When NbO-type MoN is calculated with DFT (PBEsol), the conventional cell volume is 67.61 Å³ and the number of formula units Z is 3.

When In₂Ga₃As₄Sb (Cm) is calculated with DFT (PBEsol), the unit cell volume is 520.9 Å³ and the number of atoms in the cell is 20.

When CuGaS₂ (Fdd2) is calculated with SevenNet-0+D3(BJ) (machine-learned potential), the unit-cell volume is 586.7 Å³, the number of formula units Z is 8 and the volume per atom is 18.34 Å³.

When Bi₃Sb₃Se₄S₂Te₃ (P1) is calculated with PET-OMat-S+D3(BJ) (machine-learned potential), the conventional cell volume (15 atoms) is 427.0 Å³.

We ran DFT (r2SCAN) on ScPd (Cmmm) and found that its unit cell volume (Z = 2) is 71.80 Å³.

When La₄IrPt₂ (C2/m) is calculated with DFT (r2SCAN), the volume of the conventional unit cell (14 atoms) is 419.3 Å³.

When Pt4Pb (I4/m) is calculated with hybrid DFT (HSE06), the unit cell volume (10 atoms) is 166.3 Å³ and the volume per atom is 16.63 Å³.

When MoZr₂C₂N (P3m1) is calculated with DFT (PBEsol), the cell volume is 69.50 Å³ and the number of formula units Z is 1.

We ran DFT (r2SCAN) on SmNi₂Ge₂ (I4/mmm) and found that its conventional cell volume is 163.1 Å³ and its number of atoms in the cell is 10.

We ran DFT (r2SCAN) on Ba₂PdZrO₆ (Fm3̄m) and found that its cell volume (40 atoms) is 549.6 Å³.

We ran DFT (r2SCAN) on fluorite CdF₂ (Fm3̄m) and found that its unit cell volume is 156.5 Å³ and its number of atoms in the cell is 12.

We ran DFT (r2SCAN) on ScGeNbO6 (P-1) and found that its unit cell volume (72 atoms) is 770.4 Å³.

When Rb2AgSbBr6 (Fm-3m) is calculated with DFT (r2SCAN), the unit cell volume is 1392 Å³ and the number of atoms in the cell is 40.

We ran vdW-DF-C09 on CuSn₂ (Fm3̄m) and found that its conventional cell volume (12 atoms) is 268.3 Å³.

When AgPdMn₂As₂ (P4̄m2) is calculated with DFT (PBEsol) (remark: not the ground state), the cell volume (Z = 1) is 96.23 Å³.

We ran DFT (PBEsol) on NiAlP (F4̄3m) and found that its unit cell volume (12 atoms) is 159.9 Å³.

When Ta₂V (P4/mmm) is calculated with hybrid DFT (HSE06), the cell volume (6 atoms) is 99.02 Å³ and the volume per atom is 16.50 Å³.

We ran WC on 1T-PdSe₂ and found that its conventional cell volume is 59.36 Å³ and its number of formula units Z is 1.

We ran DFT (PBE) on 1H-CaAlSi (P-6m2) and found that its volume of the conventional unit cell (3 atoms) is 67.08 Å³ and its volume per atom is 22.36 Å³.

When CsScO2 (P4/nmm) is calculated with DFT (PBEsol), the unit cell volume (8 atoms) is 150.8 Å³.

We ran DFT (r2SCAN) on Mo₉Ge (P2/m) and found that its unit-cell volume is 154.7 Å³ and its number of atoms in the cell is 10.

When Fe₇WNi₂ (Amm2) is calculated with PET-OMat-S (machine-learned potential), the volume of the unit cell is 236.3 Å³ and the number of formula units Z is 2.

We ran hybrid DFT (HSE06) on Y₃NbO₇ (Pnma) and found that its unit-cell volume is 579.9 Å³ and its number of atoms in the cell is 44.

We ran PW91 on wurtzite SiGe (P6₃mc) and found that its unit cell volume (4 atoms) is 87.58 Å³.

When WMoSe₂Te₂ (P3m1) is calculated with PBE+D3(BJ), the volume of the unit cell is 131.6 Å³, the number of formula units Z is 1 and the volume per atom is 21.94 Å³.

When CsBePO₄ (F4̄3m) is calculated with hybrid DFT (HSE06), the conventional cell volume is 398.4 Å³, the number of formula units Z is 4 and the volume per atom is 14.23 Å³.

When SrOF (C2/m) is calculated with r²SCAN+D3(BJ), the conventional cell volume is 186.4 Å³ and the number of formula units Z is 4.

We ran r²SCAN+rVV10 on MoMn₃As₃ (C2/m) and found that its unit cell volume is 930.7 Å³ and its number of formula units Z is 8.

We ran DFT (r2SCAN) on CsGaSe₂ (C2/c) and found that its unit cell volume is 559.8 Å³, its number of formula units Z is 4 and its volume per atom is 34.99 Å³.

We ran DFT (PBE) on Li₂Ca₂SbAs (Pmm2) and found that its volume of the unit cell (6 atoms) is 143.2 Å³.

When CaZn2 (Imma) is calculated with vdW-DF2, the volume of the conventional unit cell (Z = 4) is 282.1 Å³.

When NbMo₂SSe₅ (Cm) is calculated with rev-vdW-DF2, the unit cell volume is 365.8 Å³ and the number of formula units Z is 2.